Computed values

formula & symmetry & functional & elastic constant C$_{44}$ [GPa] & Poisson's ratio (Hill) \\
\hline
AsBaCs & P4/nmm & PET-OMAD-S (machine-learned potential) & 0.98 & 0.377 \\